Within HSE06+D3(BJ), C14H10 in P21 (at 3 GPa) is found to have a calculated direct band gap of 3.338 eV.

Ti on Hf's site next to a vacancy of Hf in HfO2 in Pca21 was studied in HSE (remark: the host may rearrange around Ti_Hf–v_Hf(0); Ti_Hf–v_Hf can rearrange into a lower defect), where its metastable E(0/+1) - E_VBM equals 0.26 eV and its metastable E_CBM - E(0/+1) equals 5.82 eV.

Within r2SCAN with HSE06 band edges, Mg on Y's site in YCuOSe in P4/nmm (in the growth that favours it most) is found to have a formation energy at the VBM for charge state 0 of 1.47 eV and a formation energy at the VBM for charge state -1 of 1.51 eV.

Within r²SCAN, Tb2Pt7In16 in Cmmm is found to have a Tb 5d contribution to N(EF) in states per eV per Tb atom of 0.73, a Pt 5d contribution to N(EF) in states per eV per Pt atom of 0.21, an In 5s contribution to N(EF) in states per eV per In atom of 0.060 and an In 5p contribution to N(EF) in states per eV per In atom of 0.34.

Within GGA-PBEsol, Hf2PdIr in Fm-3m (remark: without LO-TO splitting) is found to have a highest Γ-point phonon frequency of 142 cm^-1.

Within r2SCAN + SOC, SrAg6F8 in R-3 (remark: The undoped crystal's own electrons and holes change the coefficient by 10 μV/K or more up to 10¹⁸ per cm³ at 600 K and up to 10¹⁹ at 900 K, and the second set's often at heavier doping and lower temperature too. Those values, of which some even have their sign reversed, hang on the gap, and on giving electrons and holes the same relaxation time. r2SCAN usually makes a gap too narrow. HSE06 gives these bands a gap of 2.39 eV; The holes are so heavy that they may hop rather than move in bands, which the calculation assumes) is found to have a S (undoped, τ ∝ 1/DOS, 900 K) of -581 μV K⁻¹.

pyrochlore Ca2Ir2O7 was studied in r²SCAN, where its imaginary part of the interband dielectric function at 0.5 eV equals 39, its imaginary part of the interband dielectric function at 0.75 eV equals 35, its imaginary part of the interband dielectric function at 1 eV equals 20, its imaginary part of the interband dielectric function at 1.25 eV equals 8.0, its imaginary part of the interband dielectric function at 1.5 eV equals 2.8 and its imaginary part of the interband dielectric function at 2 eV equals 0.71.

Within r²SCAN, Na2PdO3 in C2/m (at 300 K) is found to have a phonon frequency below which 50% of the heat is carried for a grain size of 100 nm of 110 cm^-1 and a phonon frequency below which 90% of the heat is carried for a grain size of 100 nm of 242 cm^-1.

Within r²SCAN, Cu4NiS4 in I-42m is found to have a first-neighbor distance r(Ni–S) of 2.26 Å and a first-neighbor distance r(Cu–S) of 2.28 Å.

Within r²SCAN, Ba3TiSn2O9 in P-3m1 is found to have a bulk modulus B0 of 166 GPa.

tetragonal BaTiO3 (-2.4% biaxial strain in the (110) plane, other dimensions held) was studied in SOGGA, where its lowest optical-branch frequency at the BZ center (negative for an imaginary mode) equals 48.28 cm^-1, its one-third of the trace of the high-frequency dielectric tensor equals 6.698 and its long-wavelength refractive index n∞ averaged over polarisation directions equals 2.588. In experiments on unstrained BaTiO3 (P4mm), the electronic permittivity is 5.4 and the refractive index is 2.365 (at 546 nm).

Within MACE-MPA-0 (machine-learned potential), InO in I4/mmm is found to have a mean atomic volume of 19.0 Å³/atom.

Within r²SCAN, BaSrAuGe2Si in Fmmm is found to have a first-neighbor distance r(Au–Si) of 2.40 Å, a first-neighbor distance r(Ge–Si) of 2.43 Å, a first-neighbor distance r(Sr–Au) of 3.43 Å and a first-neighbor distance r(Ba–Si) of 3.45 Å.

Within r²SCAN, a neutral O vacancy defect in strontium hexaaluminate (SrAl12O19) (site 4e at 0 0 0.15, O-rich) is found to have an unrelaxed formation energy E_f of 7.40 eV and a change in net magnetic moment of 0.0 Bohr magnetons.

Within GGA-PBEsol, Cd3SSeTe in Imm2 is found to have an effective mass of electrons of 0.06 m₀.

Within r2SCAN with HSE06 band edges, As on O's site in YZnAsO in P4/nmm is found to have a no. of unpaired e⁻ (charge +1) of 0.00, a no. of unpaired e⁻ (charge 0) of 1 and a no. of unpaired e⁻ (charge -1) of 0.00.

ordered MnHf0.5Ti0.5O3 in R3 was studied in r2SCAN+U, where its stiffness coefficient c15 equals -7.3 GPa.

Within r2SCAN with HSE06 band edges, an Er-on-Sc substitution in Sc11Nb3O24 in P1 (site 1a at 0.04 0.39 0.57, in the growth that favours it most) (remark: further charges may be stable) is found to have a defect formation energy E^f for a mid-gap Fermi level of 0.56 eV.

BaCa3Pd in I4mm was studied in r2SCAN+rVV10, where its magnitude of e²qQ/h at the Pd site equals 54.7 MHz and its position of the highest-frequency peak in the palladium NQR spectrum equals 16.4 MHz.

WFeB2 in Amm2 was studied in r²SCAN, where its imaginary part of the interband dielectric function at 0.5 eV equals 25, its imaginary part of the interband dielectric function at 0.75 eV equals 26, its imaginary part of the interband dielectric function at 1 eV equals 38, its imaginary part of the interband dielectric function at 1.25 eV equals 38, its imaginary part of the interband dielectric function at 1.5 eV equals 31 and its imaginary part of the interband dielectric function at 2 eV equals 24.

Within SevenNet-0 (machine-learned potential), Sc2Ti3N4 in P-3m1 is found to have a mean atomic volume of 11.4 Å³/atom.

Within r²SCAN, SrIrInSn in R3m is found to have an avg. Bader vol. (Sr) of 20.8 Å^3, an avg. Bader vol. (Ir) of 29.7 Å^3, an avg. Bader vol. (In) of 28.0 Å^3 and an avg. Bader vol. (Sn) of 26.1 Å^3.

CaSnRuO6 in P-31c (at 600 K) was studied in r²SCAN, where its phonon frequency below which 50% of the heat is carried for a grain size of 100 nm equals 61 cm^-1 and its phonon frequency below which 90% of the heat is carried for a grain size of 100 nm equals 182 cm^-1.

An In-on-Sn substitution in TiSn2O4 in P42/mbc was studied in r2SCAN with HSE06 band edges, where its zero-phonon line energy E_ZPL for capture of an electron by the defect with charge 0 equals 1.11 eV, its lattice relaxation energy for electron capture by the 0 charge state equals 0.61 eV, its average vibrational quantum for electron capture by a centre of charge 0 equals 46 meV, its Huang–Rhys factor (lower bound) for electron capture in the 0 charge state equals 13.3, its classical energy barrier to non-radiative electron capture by the defect in charge state 0 equals 0.10 eV and its luminescence peak if a centre of charge 0 captures an electron radiatively equals 0.50 eV.